Formula; Theory; Result
double perovskite Eu2HoTaO6; r²SCAN; "Eu 5d PDOS per atom integrated over occupied states 0.8; barycentre of the filled part of the Eu 5d band referenced to the valence band edge E_v -5.88 eV; Eu 4f PDOS per atom integrated over occupied states 6.9; barycentre of the filled part of the Eu 4f band referenced to the valence band edge E_v -0.09 eV; Ho 5d PDOS per atom integrated over occupied states 1.2; barycentre of the filled part of the Ho 5d band referenced to the valence band edge E_v -6.16 eV"
jalpaite (Ag3CuS2); r²SCAN; "Ag 4d PDOS per atom integrated over occupied states 9.8; barycentre of the filled part of the Ag 4d band referenced to the valence band edge E_v -4.04 eV; Cu 3d PDOS per atom integrated over occupied states 9.7; barycentre of the filled part of the Cu 3d band referenced to the valence band edge E_v -2.49 eV; S 3p PDOS per atom integrated over occupied states 4.9; barycentre of the filled part of the S 3p band referenced to the valence band edge E_v -3.69 eV"